Simulation summary

AgBS2 (I-42d)
functional: r²SCAN
average linear thermal expansion coefficient at 300 K: 6.982 10⁻⁶/K
Grüneisen constant γ at 300 K: 0.986
Cp (300 K): 81.24 J/(mol K)
entropy at 298.15 K: 103.28 J/(mol K)

ZnPt2Se3 (P-3m1)
functional: r²SCAN
distance to the convex hull: 102 meV atom⁻¹
cohesive energy of the solid: 3.85 eV atom⁻¹
electronic DOS g(EF): 0.10 per eV per atom
bare Sommerfeld coefficient: 1.38 mJ/(mol K²)
ρ_calc: 9.69 g/cc
DFT+SOC formation energy: -0.428 eV atom⁻¹